We ran r2SCAN meta-GGA on TaNb$_5$Co$_7$ [#160] (remark: doubtful: the cells may be in different spin or electronic states, so their differences needn't come from the stated change) and found that its density of electronic states g(E) within roughly 0.4 eV on either side of the Fermi level is 1.190 states/eV per atom.

When a gallium dopant on a silicon site (Ga$_{Si}$) (site 2 of 3) in MoNi$_2$Si$_3$ [#160] (sublattice concentration 1/12) is calculated with r2SCAN meta-GGA, the density of electronic states g(E) within roughly 0.4 eV on either side of the Fermi level is 0.451 states/eV per atom.

When Pd$_2$Sb [#36] is calculated with optB88-vdW, the density of electronic states g(E) within roughly 0.4 eV on either side of the Fermi level is 0.315 states/eV per atom.

We ran r2SCAN meta-GGA on Sc4CuTe [P21/m] and found that its density of electronic states g(E) within roughly 0.4 eV on either side of the Fermi level is 0.953 states/eV per atom.

When Au substituting for Zn in Ca2Zn3Al [P63/mmc] (1 in 18) is calculated with r²SCAN-L, the density of electronic states g(E) within roughly 0.4 eV on either side of the Fermi level is 0.397 states/eV per atom.

When Cr substituting for Sn in A15 V3Sn [Pm-3n] (1 in 8) is calculated with GGA-PBEsol, the density of electronic states g(E) within roughly 0.4 eV on either side of the Fermi level is 1.253 states/eV per atom.

When an antimony dopant on a silicon site (Sb$_{Si}$) (site 3 of 4) in TiNi$_3$Si$_4$ [#26] (doped with 6.25% antimony) is calculated with HSE06 hybrid DFT, the density of electronic states g(E) within roughly 0.4 eV on either side of the Fermi level is 0.301 states/eV per atom.

When 3R-TaS$_2$ is calculated with HSE06+D3(BJ), the density of electronic states g(E) within roughly 0.4 eV on either side of the Fermi level is 0.505 states/eV per atom.

We ran GGA-PBEsol on HfFe$_4$Al$_8$ [#139] and found that its density of electronic states g(E) within roughly 0.4 eV on either side of the Fermi level is 0.539 states/eV per atom, its near-E$_F$ spin polarization is -17.88 %, its maximum spin magnetic moment on a single atom is 1.265 μB, its MCA energy (positive for easy-axis anisotropy) is -0.097 meV/atom, its MAE per unit volume (positive for easy-axis anisotropy) is -1.137 MJ/m³ and its M$_{orb}$ for the most magnetic atomic species is 0.033 μB.

We ran GGA-PBEsol on a neutral antimony antisite on the cobalt site (Sb$_{Co}$) in Ti$_2$FeCoSb$_2$ [#160] (24-atom supercell) and found that its density of electronic states g(E) within roughly 0.4 eV on either side of the Fermi level is 0.374 states/eV per atom, its net spin magnetization integrated over the cell is 0.000 μB and its maximum spin magnetic moment on a single atom is 0.000 μB.

We ran optB88-vdW on Zr$_6$Al$_2$GaC$_3$ [#12] (-3% biaxial strain parallel to (001), zero out-of-plane strain) and found that its density of electronic states g(E) within roughly 0.4 eV on either side of the Fermi level is 0.440 states/eV per atom.

We ran AM05 on Ba$_2$Au$_6$Tl$_5$Pb [#6] and found that its density of electronic states g(E) within roughly 0.4 eV on either side of the Fermi level is 0.366 states/eV per atom.